* Ba(IO$_{3}$)$_{2}$ in C2/c: r²SCAN volume of the unit cell (Z = 4) 672.5 Å³, volume per atom 18.68 Å³
* RbMn$_{3}$ScTe$_{5}$ in P2$_{1}$: r2SCAN+rVV10 volume of the unit cell (Z = 2) 606.6 Å³
* Li$_{2}$ZnSiO$_{4}$ in C2/m: MACE-MPA-0 (machine-learned potential) volume of the unit cell (Z = 2) 142.6 Å³
* KNb$_{13}$Bi$_{2}$ in P4/nmm: r2SCAN+rVV10 volume of the unit cell 723.5 Å³, number of formula units Z 2, volume per atom 22.61 Å³
* La2Fe2CoPtB4 in C222: LDA volume of the unit cell 268.7 Å³, number of formula units Z 2
* InTaI$_{6}$ in P$\bar{3}$1c: r2SCAN+rVV10 volume of the unit cell (Z = 2) 627.5 Å³
* Al$_{2}$TeS in C2/m: rVV10 volume of the unit cell 435.2 Å³, number of formula units Z 4
* VW$_{2}$B$_{4}$ in Immm: r²SCAN volume of the unit cell 130.2 Å³, number of formula units Z 2